Simulation summary

| Crystal | Space group | Method | Interband ε2 (3 eV) | Interband ε2 (5 eV) |
|---|---|---|---|---|
| Ru$_4$HfSc$_3$ | No. 166 | r2SCAN meta-GGA | 13 | 13 |